{"compound": "Sc₃RuPt₂", "space_group": "P4/mmm, tetragonal", "method": "DFT-PBEsol", "ρ(300 K) [uOhm cm]": 8.3}
{"compound": "TiV₃Ga₂C₂", "space_group": "P3m1, trigonal", "method": "DFT-r2SCAN", "ρ(300 K) [uOhm cm]": 32.0}